According to r²SCAN, Na$_{3}$Li$_{3}$Sc$_{2}$F$_{12}$ (Ia$\bar{3}$d, No. 230) (at 300 K) has a frequency below which heat is carried in 100 nm grains (50%) of 52 cm-1 and a frequency below which heat is carried in 100 nm grains (90%) of 423 cm-1. At the r²SCAN level, Pu$_{3}$PN$_{3}$ (R$\bar{3}$, No. 148) shows a nearest neighbours (Pu–N) of 2.25 Å and a nearest neighbours (Pu–P) of 2.90 Å. At the r²SCAN + spin-orbit coupling level, BeGeAs$_{2}$ (I$\bar{4}$2d, No. 122) (remark: The undoped crystal's own electrons and holes change the coefficient by 10 μV/K or more up to 10¹⁸ per cm³ at 900 K, and the second set's often at heavier doping and lower temperature too. Those values hang on the gap, and on giving electrons and holes the same relaxation time. r2SCAN usually makes a gap too narrow. HSE06 gives these bands a gap of 1.19 eV) shows a undoped Seebeck coefficient with scattering by density of states (600 K) of 19 μV/K and a undoped Seebeck coefficient with scattering by density of states (900 K) of 19 μV/K. At the r²SCAN level, CoRu$_{3}$ (P$\bar{6}$m2, No. 187) shows a largest atomic moment of 1.82 μB, a magnetisation of 0.37 T, a size of the spin polarisation at Fermi level of 15 % and a lead of parallel spins over the best other order of 22 meV per magnetic atom. At the r²SCAN level, Ca3S2BrCl (Cm) shows a volume of 27.5 Å³/atom. According to PET-OMat-S (machine-learned potential), a (11$\bar{2}$0) slab of Ta$_{2}$NbCN$_{2}$ (P3m1, No. 156) (7.4 Å film) has a surface energy of 2.68 J/m2. At the r²SCAN+rVV10 level, C$_{12}$H$_{15}$NO$_{5}$S (P2$_{1}$, No. 4) shows an electron density of states mass of 5.6 m_e, an effective density of conduction states at 300 K of 3.3e+20 per cm³, a distance to the next conduction band of 0.10 eV, a hole mass of 8.0 m_e, a hole density of states mass of 5.7 m_e and an effective density of valence states at 300 K of 3.5e+20 per cm³. At the r²SCAN level, Sr$_{2}$AuZnN (P2$_{1}$/m, No. 11) shows a plasma frequency of 2.26 eV, a rms Fermi velocity of 3.67 ×10⁵ m/s, a resistivity times mean free path of 38.6 ×10⁻¹⁶ Ω m², a lowest plasma frequency of 1.23 eV, a highest plasma frequency of 3.08 eV and a resistivity times mean free path along best axis of 23.1 ×10⁻¹⁶ Ω m². At the PET-OMat-S (machine-learned potential) level, Ca2VO4 (Pbam) shows a bulk modulus of 128 GPa. According to r²SCAN+rVV10, Mg$_{3}$SnTe$_{4}$ (I$\bar{4}$2m, No. 121) has a mean electron mass of 0.53 m_e. At the r²SCAN+rVV10 with HSE06 band edges level, the trigonal SnS$_{2}$(0001)/monoclinic Ba$_{3}$P$_{14}$(10$\bar{1}$) heterojunction shows a valence offset (film less substrate) of -1.02 eV and a conduction offset (film less substrate) of -1.17 eV. According to r²SCAN, magnesium oxide (P3m1, No. 156) has a mean Bader charge (Mg) of 1.73 e and a mean Bader charge (O) of -1.73 e. At the OFR2 level, Mn2C (Pnnm) (spins up-up-down-down) (remark: doubtful: it includes the strain energy of another functional's geometry) shows an energy relative to the parallel start of 98.33 meV per Mn atom. At the r²SCAN+rVV10 level, GaMnSr2Te5 (Cmc21) shows a mean Bader basin volume (Sr) of 20.8 Å³, a mean Bader basin volume (Mn) of 14.6 Å³, a mean Bader basin volume (Ga) of 17.3 Å³ and a mean Bader basin volume (Te) of 42.7 Å³. According to PBEsol, zinc gallate spinel has a theoretical band gap of 2.50 eV. At the r²SCAN level, IrPdZnIn (Pmmm, No. 47) shows an elastic constant (C11) of 205 GPa, an elastic constant (C12) of 159 GPa, an elastic constant (C13) of 171 GPa, an elastic constant (C22) of 252 GPa, an elastic constant (C23) of 112 GPa and an elastic constant (C33) of 266 GPa. According to r²SCAN, Ba4Sr5Zn2 (P2/m) has a states at the Fermi level of 0.69 per eV per atom. According to HSE06, Th(SO$_{4}$)(TeO$_{3}$) (P2$_{1}$/c, No. 14) has a theoretical layer band gap of 5.49 eV. At the r²SCAN level, rubidium uranate (I4/mmm, No. 139) (at 600 K) shows a cubic forces at classical thermal displacements percent of harmonic of 24, a four phonon percent of heat carrying phonons scattering of 24 and a tunnelling percent of conductivity of 16. According to r²SCAN+rVV10, hexagonal BeO(10$\bar{1}$0) with a cubic FeCo(110) overlayer (remark: this method failed a lab check: work of separation) has a work of separation of 1.35 J/m². At the r²SCAN level, BaCu4SbAs2 (P4/mmm) shows an electrons per atom (filled shells, Ba 5p) of 6.0, a band centre from the Fermi level (filled shells, Ba 5p) of -13.66 eV, an electrons per atom (filled shells, Cu 3d) of 9.7, a band centre from the Fermi level (filled shells, Cu 3d) of -3.08 eV, an electrons per atom (filled shells, Sb 5s) of 1.7 and a band centre from the Fermi level (filled shells, Sb 5s) of -9.82 eV. According to r²SCAN, BaPt$_{2}$InSn (P4/nmm, No. 129) has a quadrupole coupling size (In) of 122 MHz, a highest NQR line (In) of 20.3 MHz, a field gradient Vzz (Sn) of -8.15 ×10²¹ V/m² and a field gradient's asymmetry (Sn) of 0.00. At the r²SCAN+rVV10 level, C$_{8}$H$_{16}$Cl$_{2}$N$_{4}$O$_{2}$ (P2$_{1}$, No. 4) shows a mean Bader basin volume (C) of 8.0 Å³, a mean Bader basin volume (H) of 5.0 Å³, a mean Bader basin volume (O) of 15.4 Å³, a mean Bader basin volume (N) of 11.4 Å³ and a mean Bader basin volume (Cl) of 33.2 Å³. According to r²SCAN, Li$_{4}$PtIrO$_{6}$ (C2, No. 5) has a net moment of 0.00 μB/atom.